Calculated properties

We ran DFT-r2SCAN on tetragonal Ag2Cu2O3 (space group I41/amd) and found that its mean force-constant self-term for Ag is 136 N/m, its mean force-constant self-term for Cu is 224 N/m and its mean force-constant self-term for O is 201 N/m.